DFT results

With r²SCAN, we obtain for ScHf<sub>2</sub>TiN<sub>5</sub> [Cm] a total magnetic moment per formula unit of 0.00 μB. With r²SCAN, we obtain for CuAu<sub>2</sub>Zn<sub>3</sub> [P4/mmm] a magnetic moment of 0.00 μB per formula unit.